DFT results

| Formula | Space group | Functional | Volume of the conventional unit cell [Å³] | Number of atoms in the cell |
|---|---|---|---|---|
| tin carbide | P4<sub>2</sub>/mnm | r2SCAN+D3(BJ)-ATM | 133.7 | 8 |